First-principles data

| crystal | symmetry | case | method | remark | result |
|---|---|---|---|---|---|
| TcTi$_{3}$ | Immm | - | r²SCAN | - | bulk modulus 148 GPa |
| Tb3WO6(BO3) | P63 | Si on B's site | HSE | further charges may be stable; 4f levels left out | transition level above valence band (+1/-1) 4.06 eV; transition level below conduction band (+1/-1) 0.80 eV |
| ordered BeHg$_{0.5}$Zn$_{0.5}$Se$_{2}$(010) surface | Cm | film thickness 7.7 Å | HSE | - | surface ionization energy 6.31 eV |
| AgTe$_{2}$Y | P$\bar{4}$2$_{1}$m | - | HSE06+SOC | - | undoped Seebeck coefficient (a, 900 K) 371 μV/K; undoped Seebeck coefficient (c, 900 K) -252 μV/K |
| elpasolite Cl$_{6}$Cs$_{2}$GdK | - | - | r2SCAN+rVV10 | - | electrons per atom (filled shells, Cs 5p) 6.0; band centre from the valence band top (filled shells, Cs 5p) -6.06 eV; electrons per atom (filled shells, K 3p) 6.0; band centre from the valence band top (filled shells, K 3p) -10.54 eV; electrons per atom (filled shells, Gd 5d) 1.7; electrons per atom (filled shells, Gd 4f) 7.1 |
| Al3As2Sb | Pm | neutral As vacancy (site 4 of 4), 48-atom cell, from the pure elements | PET-OMat-S (machine-learned potential) | - | formation energy 3.73 eV |
| amorphous B$_{70}$N$_{30}$ (3.190 g/cm3) | - | - | r2SCAN+rVV10 | a learned potential made the glass; the glass is under strong stress | pressure 26.4 GPa |
| LiRh$_{2}$Si$_{2}$ | P4/mbm | free carriers (electrons) | HSE06+SOC | - | Seebeck coefficient at 600 K (doping 1e+18 per cm³) 2 μV/K; Seebeck coefficient at 600 K (doping 1e+19 per cm³) 2 μV/K; Seebeck coefficient at 600 K (doping 1e+20 per cm³) 2 μV/K; Seebeck coefficient at 600 K (doping 1e+21 per cm³) 0 μV/K |
| α-germanium(IV) nitride | - | - | r2SCAN with HSE06 band edges | - | p type limit above valence band 0.81 eV; n type limit below conduction band -0.26 eV |
| IrGa2O6 | Pnnm | - | MACE-MPA-0 (machine-learned potential) | - | bulk modulus 97 GPa |
| Al$_{14}$Mg$_{3}$O$_{24}$ | Cm | holes | r2SCAN+SOC | The holes are so heavy that they may hop rather than move in bands, which the calculation assumes | Seebeck coefficient at 300 K (doping 1e+18 per cm³) 727 μV/K; Seebeck coefficient at 300 K (doping 1e+19 per cm³) 528 μV/K; Seebeck coefficient at 300 K (doping 1e+20 per cm³) 329 μV/K; Seebeck coefficient at 300 K (doping 1e+21 per cm³) 124 μV/K |
| AgCa$_{2}$O$_{6}$Os | R3 | - | r²SCAN | - | mean Bader basin volume (Ag) 18.1 Å³; mean Bader basin volume (Ca) 12.0 Å³; mean Bader basin volume (Os) 9.7 Å³; mean Bader basin volume (O) 13.7 Å³ |
| Ba$_{3}$CeO$_{9}$Sn$_{2}$ | P$\bar{3}$m1 | - | r²SCAN | - | hole mass (in the ab plane) 2.9 m_e; hole mass (along c) 3.9 m_e |
| Mo$_{5}$SbTa$_{6}$ | Immm | - | r²SCAN | - | absorption of a small sphere in water (400 to 700 nm) 9.2 μm²/μm³; absorption of a small sphere in water (700 to 1350 nm) 3.2 μm²/μm³ |
| β-silicon nitride | - | V$_{N}$-mediated O$_{N}$ diffusion, charge state +2 | RPA+ on r2SCAN's orbitals | At the highest saddle the closed shell isn't the lowest electronic state; this method missed its lab check | migration barrier (along [0 0 1]) 5.24 eV |
| Ag$_{4}$BaCa$_{2}$Mg | R$\bar{3}$m | - | r²SCAN | - | mean Bader charge (Ba) 1.21 e; mean Bader charge (Ca) 1.34 e; mean Bader charge (Mg) 1.32 e; mean Bader charge (Ag) -1.30 e |